Within LDA, B2NSb (P-6m2) (remark: doubtful: it relaxed to a cell whose proportions differ from the given one's by over 8%) is found to have a conventional cell volume of 57.91 Å³ and a number of formula units Z of 1.
Within PBEsol, SnTe3 (P4/nmm) is found to have a conventional cell volume of 248.4 Å³, a number of atoms in the cell of 8 and a volume per atom of 31.05 Å³.
Within LDA, Sc5Ag4Sn (#123) is found to have a conventional cell volume of 192.0 Å³, a number of formula units Z of 1 and a volume per atom of 19.20 Å³.
Within r2SCAN+D4, AgTlSe2 (I-4m2) is found to have a conventional cell volume of 197.9 Å³ and a number of atoms in the cell of 8.
Within r2SCAN, TcAlSi (#107) is found to have a conventional cell volume (Z = 2) of 80.04 Å³.
Within BLYP, Ag2Al (Fm-3m) is found to have a conventional cell volume of 254.8 Å³, a number of atoms in the cell of 12 and a volume per atom of 21.24 Å³.
Within HSE06, Co16Ge7VO32 (#215) is found to have a conventional cell volume of 577.4 Å³, a number of formula units Z of 1 and a volume per atom of 10.31 Å³.
Hf3Ga3Al2 (#47) was studied in LDA, where its conventional cell volume equals 135.0 Å³ and its number of atoms in the cell equals 8.